When the Ge(110) [Fd-3m]/Ba2MgWO6(110) [Fm-3m] interface, fit 2 is calculated with r2SCAN+rVV10, the work of separation is 1.15 J/m², the shortest distance across is 1.95 Å and the interface dipole is 1.84 eV.
We ran r²SCAN on rhombohedral Li1 Na1 O6 Ta2 (R3) (R3-ordered, unlike-pair fraction 46%) and found that its volume is 12.0 Å³/atom.
When monoclinic Ti5 Zr1 (C2/c) is calculated with r²SCAN, the elastic constant (C44) is 54.0 GPa, the elastic constant (C55) is 70.6 GPa, the elastic constant (C66) is 49.7 GPa, the elastic constant (C15) is -23.1 GPa, the elastic constant (C25) is -3.9 GPa and the elastic constant (C35) is -13.9 GPa.
When orthorhombic Au1 Ba1 Si3 Sr1 (Fmmm) is calculated with r²SCAN, the states at the Fermi level is 0.16 per eV per atom.
When monoclinic Be1 Ca2 P4 Zn3 (C2/m) is calculated with evGW0 from r2SCAN, the least direct gap by evGW0 is 1.77 eV.
We ran r²SCAN on the dilute limit of Mg doping in cubic C8 Ta1 Ti7 (Fm-3m) (remark: it replaces Ti) and found that its heat of solution at saturation is 2.01 eV and its change of volume is 2.2 Å³ per solute atom.
When trigonal Ag2 La1 P2 Sr1 (P-3m1) is calculated with PET-MAD-S 1.6 (machine-learned potential), the elastic constant C44 is 34.83 GPa, the Poisson's ratio (Hill average) is 0.283, the longitudinal speed of sound in a polycrystal is 4.200 km/s, the transverse speed of sound in a polycrystal is 2.310 km/s and the elastic Debye temperature is 269.5 K.
When orthorhombic N4 Ta1 Zr3 (Pmm2) is calculated with rVV10, the density of states within about 0.2 eV of the Fermi level is 0.359 states/eV per atom.
We ran r²SCAN on tetragonal Au2 Cu5 Zn1 (I4/mmm) and found that its states at the Fermi level per eV per atom of its element (Cu 3d) is 0.096, its states at the Fermi level per eV per atom of its element (Au 5d) is 0.080 and its states at the Fermi level per eV per atom of its element (Zn 3d) is 0.008.
We ran r2SCAN+rVV10 on Ti–Si–Hf–O glass (22.3 at.% Ti, 7 at.% Si, 4 at.% Hf and 66.7 at.% O) (remark: a learned potential made the glass) and found that its density is 4.20 g/cm³.
When tetragonal As4 Cd1 Pb2 Zn1 (I-4) is calculated with r2SCAN+rVV10 (remark: without scattering by electrons; metallic, and in good metals electrons carry most of the heat; the lattice part leaves out scattering by electrons, so may be too high), the lattice thermal conductivity along a at 300 K by the Boltzmann equation in r2SCAN is 8.14 W/(m K), the lattice thermal conductivity along b at 300 K by the Boltzmann equation in r2SCAN is 8.14 W/(m K), the lattice thermal conductivity along c at 300 K by the Boltzmann equation in r2SCAN is 7.32 W/(m K), the mean lattice thermal conductivity with one isotope of each element at 300 K by the Boltzmann equation in r2SCAN is 7.92 W/(m K) and the lattice thermal conductivity in its best direction at 300 K by the Boltzmann equation in r2SCAN is 8.14 W/(m K).
When a C interstitial defect in beta-gallia (C2/m) is calculated with HSE06 (remark: further charges may be stable), the transition level above valence band (+4/+2) is 2.20 eV, the transition level below conduction band (+4/+2) is 2.01 eV, the transition level above valence band (+2/0) is 3.38 eV and the transition level below conduction band (+2/0) is 0.83 eV.
When the Au(100) [Fm-3m]/PbCl2(100) [Pnma] interface, fit 3 is calculated with r2SCAN+rVV10 (remark: this method failed a lab check: work of separation), the work of separation is 0.427 J/m².
We ran r2SCAN+U on LiFeGaF6 (P42nm) and found that its energy above hull is 0.0 meV/atom and its density is 4.14 g/cm³.
We ran r²SCAN on RbPb (I41/acd) and found that its field gradient Vzz (Pb) is 17.8 ×10²¹ V/m² and its field gradient's asymmetry (Pb) is 0.68.
When gamma-selenium(IV) oxide (Pmc2_1) is calculated with r2SCAN+rVV10, the isochoric specific heat at 298 K is 0.509 J/(g K).
When a neutral Ti vacancy defect (site 3 of 6) in monoclinic Ni1 Pt1 Si8 Ti6 (Pm) (32-site supercell, all Δμ = 0 relative to the elemental phases) is calculated with HSE06 (remark: doubtful: it includes the strain energy of another functional's geometry), the formation energy is 2.20 eV.
When trigonal Br2 Cd1 H2 O2 Yb1 (P3m1) is calculated with r2SCAN+rVV10, the layer thickness between outermost nuclei is 8.68 Å, the layer strain when freed is -0.5 %, the layer spacing in the crystal is 10.35 Å and the shortest contact between layers is 2.84 Å.
When tetragonal Ge3 La2 Sn1 Zn4 (P-4m2) is calculated with r²SCAN, the states at Fermi level with spin-orbit coupling is 0.31 per eV per atom.
We ran r2SCAN + SOC on orthorhombic B4 Mg1 Os3 (Cmcm) (remark: The undoped crystal's own electrons and holes change the coefficient by 10 μV/K or more up to 10²¹ per cm³ at 300 K, up to 10²¹ at 600 K and up to 10²¹ at 900 K, and the second set's often at heavier doping and lower temperature too. Those values, of which some even have their sign reversed, hang on the overlap, and on giving electrons and holes the same relaxation time. r2SCAN can close a real gap. HSE06 gives these bands no gap) and found that its undoped conductivity over relaxation time (a, 300 K) is 240 ×10¹⁸ per Ω m s, its undoped conductivity over relaxation time (a, 600 K) is 230 ×10¹⁸ per Ω m s, its undoped conductivity over relaxation time (a, 900 K) is 230 ×10¹⁸ per Ω m s, its undoped conductivity over relaxation time (b, 300 K) is 68 ×10¹⁸ per Ω m s and its undoped conductivity over relaxation time (b, 600 K) is 67 ×10¹⁸ per Ω m s.
When Al2TiSn3Ta2O16 (P2) is calculated with r²SCAN, the density is 6.89 g/cm³, the energy above competing phases is 52 meV/atom and the cohesive energy is 6.13 eV/atom.
We ran r²SCAN on tetragonal Cu15 Si1 Zn4 (P4/mmm) and found that its unscreened plasma energy of free electrons is 7.55 eV, its least unscreened plasma energy over polarisations is 7.15 eV, its lowest plasmon is 12.69 eV, its plasmonic quality −ε1/ε2 at 633 nm is 2.5, its sunlight absorbed by an opaque piece is 19 % and its daylight through a 10 nm film is 44 %.
We ran rev-vdW-DF2 on rhombohedral molybdenum trisulphide (R-3) and found that its density is 3.93 g/cm³ and its energy above competing phases is 365 meV/atom.
When the (1-21) surface of triclinic Cu13 Pt2 (P-1) is calculated with r²SCAN, the surface energy is 1.57 J/m2.